Simulation summary

[r2SCAN with HSE06 band edges] Al4TiO8 in C2/m, Ti self-interstitial (Ti(i)) (remark: further charges may be stable): transition level (+4/+3) above Ev = 2.16 eV, transition level (+4/+3) below Ec = 2.02 eV, double donor level (+2/+1) above Ev = 3.90 eV, double donor level (+2/+1) below Ec = 0.27 eV
[DFT-r2SCAN] Ba5In2As in I4/mcm: NN In–In separation = 2.87 angstrom, distance between the nearest barium and indium atoms = 3.55 angstrom, distance between the nearest barium and arsenic atoms = 3.66 angstrom
[DFT-r2SCAN] AgZn6Al5 in C2/m: bulk modulus = 90 GPa
[r2SCAN with HSE06 band edges] zinc metavanadate (ZnV2O6) in Pbcn, vacant O site (Va(O)), 8d (0.08, 0.12, 0.6), at the defect's most favourable chemical potentials (remark: further charges may be stable): formation energy (EF = Eg/2) = 0.10 eV